Simulation summary

normal spinel Mg₂TiO₄ (300 K) was studied in r2SCAN, where its phonon frequency below which 50% of the heat is carried for a grain size of 100 nm equals 160 cm-1 and its phonon frequency below which 90% of the heat is carried for a grain size of 100 nm equals 337 cm-1.
A v_N (q = 0) center (site 3 of 5) in triclinic Zr₅V₂C₂N₅ [#1] (28 atoms per supercell, pure elements as reference) was studied in HSE06 (remark: doubtful: it includes the strain energy of another functional's geometry), where its formation energy E_f equals 3.2 eV.
Within r²SCAN+rVV10 with HSE06 band edges, the TaN(10-10) [P-6m2]/AlP(110) interface (remark: this method failed a lab check: a barrier's change between two metals on one substrate) is found to have a φBn of 0.528 eV and a φBp of 1.74 eV.
rhombohedral Rb₄ScNp₃Te₈ [#166] was studied in r²SCAN+rVV10, where its Np spin moment magnitude (with SOC) equals 3.71 μ_B and its spin contribution to the total magnetic moment with SOC equals 11.65 μB per formula unit.
Na3Ca2RhO6 [C2/m] was studied in r²SCAN with spin–orbit coupling, where its magnetocrystalline anisotropy coefficient equals 0.27 MJ/m³ and its magnetic anisotropy energy (MAE) equals 0.25 meV per magnetic atom.
FeCu5Al2 [P4/mmm] was studied in r2SCAN, where its hyperbolic spectral bandwidth Δ(ħω) equals 0.00 eV and its mean imaginary part of the interband dielectric function from 800 to 2500 nm equals 32.
hexagonal W₂N₃ was studied in r²SCAN+rVV10, where its ε2 at 0.5 eV excluding the intraband (Drude) term equals 6.7, its ε2 at 0.75 eV excluding the intraband (Drude) term equals 2.8, its ε2 at 1 eV excluding the intraband (Drude) term equals 3.1, its ε2 at 1.25 eV excluding the intraband (Drude) term equals 4.2, its ε2 at 1.5 eV excluding the intraband (Drude) term equals 3.8 and its ε2 at 2 eV excluding the intraband (Drude) term equals 6.6.
Within r2SCAN, NbNiRh [Amm2] is found to have an unscreened Drude plasma frequency ħω_p of 2.50 eV, a lowest bare plasma energy over all polarisations of 1.90 eV, an energy of the lowest plasmon mode of 11.53 eV, a solar absorptance at zero transmittance of 40 %, a fraction of daylight transmitted by a 10-nm-thick film of 14 % and a hyperbolic spectral bandwidth Δ(ħω) of 0.00 eV.
monoclinic YCuTeS [#14] was studied in r²SCAN+rVV10, where its elastic shear modulus equals 33 GPa and its tensile modulus equals 86 GPa.
A Sn_In center in rhombohedral HgIn₄P₄S [#160] (3a (0, 0, 0.4)) was studied in r²SCAN+rVV10 with HSE06 band edges, where its E(+/0) - E_VBM equals 1.16 eV and its E_CBM - E(+/0) equals 0.01 eV.
Within r2SCAN, orthorhombic Ba₂RhIr [#38] is found to have a mean imaginary part of the interband dielectric function from 800 to 2500 nm of 13.
monoclinic Au₂Ag₈InSn [#8] was studied in PET-OMat-S (machine-learned potential), where its E_f equals 0.0 eV per atom.
tetragonal Ba₂Ca₂P₂Se [#139] was studied in r²SCAN with spin–orbit coupling, where its SOC-induced valence-band spin splitting equals 0.00 meV, its k-linear spin-splitting coefficient of the valence band equals 0.00 eV Å, its conduction-band spin splitting equals 0.00 meV and its conduction band spin splitting parameter αc equals 0.00 eV Å.
monoclinic TlAgZrTeSeS [#11] was studied in r²SCAN+rVV10, where its S 3p PDOS per atom integrated over occupied states equals 4.6 and its normalized first moment of the occupied S 3p projected density of states about EF equals -4.06 eV.
Within HISS, tetragonal Ba₂Cu₄Sn₃Bi [#115] (+2% equibiaxial strain in (100)) is found to have a strain energy of 6.049 meV/atom and an average in-plane stress (tensile positive) of 1.919 GPa.
Within HSE06, trigonal Ag₂PtI₆ [#162] is found to have a calculated E_gap of 1.3 eV.